DFT results

IrNi$_{3}$Y$_{2}$ (space group R-3m)
functional: PET-OMat-S (machine-learned potential)
unit cell volume (hexagonal axes, Z = 3): 287.8 Å³